{"compound": "TiO2(101) [I4_1/amd] covered by c-BN(110)", "method": "r2SCAN+rVV10 with HSE06 band edges", "valence-band edge of BN above that of TiO2 [eV]": 1.80, "conduction-band edge of BN above that of TiO2 [eV]": 4.00}
{"compound": "Ba-Mg-Ga compound Ba5Mg4Ga", "space_group": "P4/mmm", "system": "(110) face, film 8.8 angstroms in thickness", "method": "r2SCAN+SOC", "remark": "doubtful: it includes the strain energy of another functional's geometry", "surface energy σ [J/m^2]": 0.5}
{"compound": "Zn4O(AsO4)2", "space_group": "P2_1/c", "system": "F dopant on an O site (F_O), 4e site at (0.49, 0.17, 0.01), most favorable growth conditions for the defect", "method": "r2SCAN with HSE06 band edges", "remark": "further charges may be stable", "formation energy with the Fermi level at midgap [eV]": -0.24}
{"compound": "copper tin arsenide (CuSnAs)", "space_group": "R-3m", "method": "DFT-HSE06", "calculated band-gap energy [eV]": 0.0}
{"compound": "barium calcium tin oxide (Ba4CaSn3O12)", "space_group": "Im-3m", "method": "DFT-r2SCAN", "Fermi-level DOS including spin-orbit effects [per eV per atom]": 0.50}
{"compound": "Sc3As2S", "space_group": "P-3m1", "system": "+3.6% biaxial strain in the (0001) plane, other dimensions held", "method": "DFT-r2SCAN", "lowest zone-center optical phonon frequency (negative if imaginary) [cm⁻¹]": 101.3}
{"compound": "chromium vanadium oxide (CrVO3)", "space_group": "P1", "method": "DFT-HSE06", "calculated band-gap energy [eV]": 2.1}
{"compound": "CrH2C4PO4", "space_group": "Cmce", "method": "r2SCAN+rVV10", "net magnetization [μB per atom]": 0.0}
{"compound": "copper zinc iridium oxide (CuZn2IrO6)", "space_group": "P2_1/c", "method": "DFT-r2SCAN", "shear modulus G [GPa]": 61.3, "Young's modulus of elasticity [GPa]": 162, "Poisson ratio (ν)": 0.32, "density [g/cm³]": 7.66, "B [GPa]": 138, "elastic anisotropy (universal index)": 1.1}
{"compound": "alpha-VIr", "space_group": "Cmmm", "method": "DFT-PBEsol", "E_form [eV atom⁻¹]": -0.5}
{"compound": "calcium palladium phosphide (CaPd10P3)", "space_group": "Fm-3m", "method": "DFT-r2SCAN", "optical dielectric constant (real part, 633 nm)": -5.7, "imaginary permittivity ε″ at 633 nm": 18}
{"compound": "ordered Sn0.2Si0.3Ge0.5", "space_group": "R3m", "system": "+2.25% shear deformation between [0001] and [1-100]", "method": "r2SCAN-L", "calculated band-gap energy [eV]": 0.0}